Calculated properties

crystal, space group, case, functional, remark, result
TiAu2Zn6, C2/m, -, r2SCAN meta-GGA, -, N(EF) with SOC 0.31 per eV per atom
Sc2SbPO6, R3m, -, SevenNet-0 (machine-learned potential), -, modulus of rigidity (Hill average) 24.47 GPa; isotropic Young's modulus in the Voigt–Reuss–Hill (VRH) scheme 65.04 GPa; Poisson's ratio (Hill) 0.329; polycrystalline longitudinal elastic wave velocity vl 5.055 km s⁻¹; isotropic aggregate VS 2.551 km s⁻¹; θD from the mean sound velocity 345.6 K
Ag2Ga2Te3Se, C2, "Tb on the Ag site, at the allowed chemical potentials that minimize its formation energy", r2SCAN+rVV10 with HSE06 band edges, further charges may be stable, formation energy ΔEf with the Fermi level at the center of the bandgap 2.73 eV
Sc5SiS5, C2/m, -, r2SCAN meta-GGA, -, N(EF) 0.21 per eV per atom
MoNiPt2, Pmmn, -, r2SCAN meta-GGA, -, closest Mo–Pt contact distance 2.64 Å; closest Ni–Pt contact distance 2.64 Å
coesite (SiO2), -, "Al_Si defect, 8f site at (0.22, 0.41, 0.46), most favorable growth conditions for the defect", r2SCAN with HSE06 band edges, further charges may be stable, formation energy ΔEf with the Fermi level at the center of the bandgap 0.27 eV
C12H10Br2N2, P2_1/c, -, r2SCAN+rVV10 shifted to the HSE06 gap, -, n∞ 1.89; optical permittivity ε_opt 3.56; RI at 589 nm 1.96; birefringence in the long-wavelength limit 0.294; birefringence at a wavelength of 589 nm 0.353; constringence 17
AgCrHfS4, Cm, -, r2SCAN meta-GGA, -, "unsigned on-site spin magnetic moment (Cr, w/ SOC) 2.76 μB"
Nb4Au, C2/m, -, DFT-LDA, -, density of electronic states g(E) within roughly 0.2 eV on either side of the Fermi level 0.923 states/eV per atom
HfZr3Se6Te2, P3m1, (0001)-plane biaxial strain: +1.5%, r2SCAN+D3(BJ), -, a-axis length 3.881 Å; lattice parameter c 25.19 Å; density 5.971 g/cm3; nearest-neighbor distance averaged over all atoms 2.730 Å; shortest bond length from Te to its first coordination sphere 2.886 Å; longest Te bond length in the first coordination shell 2.912 Å
SrMg3Al, P2_1/m, -, r2SCAN meta-GGA, -, width of the photon-energy range with hyperbolic dispersion 0.00 eV; ⟨ε2^inter⟩ (800–2500 nm) 38
SrLaPS, R3m, -, r2SCAN+rVV10, -, 5d orbital population per La atom (occupied states) 1.9; 4f orbital population per La atom (occupied states) 0.2; normalized first moment of the occupied La 4f projected density of states about the VBM -0.94 eV; 3p orbital population per P atom (occupied states) 4.4; normalized first moment of the occupied P 3p projected density of states about the VBM -0.70 eV; 3p orbital population per S atom (occupied states) 5.1
La3O4Br, Cmcm, calculated at 300 K, r2SCAN meta-GGA, -, median heat-carrier MFP 11 nm; thermal-conductivity-weighted median phonon group velocity 2.0 km s⁻¹; thermal-conductivity-weighted median phonon lifetime 6.5 ps
Cs2LiPuBr6, P-3m1, -, r2SCAN+rVV10, -, V/N 34.4 A^3/atom
TlSn2VCl8, P-1, -, HSE06 hybrid DFT, -, largest sphere-integrated V moment magnitude 1.73 μB
C26H10F2N4Se2, P-1, -, r2SCAN+rVV10, -, C24 0.1 GPa; C25 -1.7 GPa; C26 4.8 GPa; C34 -0.9 GPa; C35 -5.7 GPa; C36 5.0 GPa